- Ba2ZrS4 in P21/m, neutral Zr vacancy, Zr-rich: r2SCAN+rVV10 change of net moment 0.0 μB